{"formula": "TaNb5Ru6", "sg": "Cmmm", "xc": "r²SCAN", "states at the Fermi level [per eV per atom]": 0.88}
{"formula": "Mg2Hg2ZnTe5", "sg": "R3m", "xc": "GGA-PBEsol", "density of states within about 0.2 eV of the Fermi level [states/eV per atom]": 0.444}
{"formula": "GaAl2Sb3", "sg": "I-4m2", "xc": "r2SCAN+rVV10", "density [g/cm³]": 4.67, "energy above competing phases [meV/atom]": 3, "cohesive energy [eV/atom]": 3.36}
{"formula": "SiP4Se7", "sg": "P-3m1", "xc": "rVV10", "remark": "without LO-TO splitting", "highest zone-center phonon [cm-1]": 326}